DFT results

DFT-r2SCAN predicts that Sr_Tb in KTbS2 (space group #166) (sublattice concentration 1/7) has a calculated highest occupied to lowest unoccupied eigenvalue gap of 0.000 eV.
DFT-HSE06 gives Te_As (next to 4 Ga) in In4Ga3As4Sb3 (space group #160) (x_Te = 8.33%) a calculated highest occupied to lowest unoccupied eigenvalue gap of 0.000 eV.
DFT-PBEsol predicts that V_Ag^{×} in Ca4AuAgN2 (space group #6) (32-atom host supercell) (remark: doubtful: the moment doesn't fit the electron count, so bands are partly filled on this k-mesh) has a calculated highest occupied to lowest unoccupied eigenvalue gap of 0.000 eV.
DFT (LDA) gives V_Se^{×} (site 4 of 4) in Sc2GeSe4 (space group #160) (28-atom host supercell) a calculated highest occupied to lowest unoccupied eigenvalue gap of 0.000 eV.